Simulation summary

[RPBE+SOC] rocksalt HfC [Fm-3m]: conventional cell volume (Z = 4) = 102.0 Å³
[r2SCAN+rVV10] Ho2 Na3 Nd1 Se6 [C2/m]: unit cell volume = 611.3 Å³, number of atoms in the cell = 24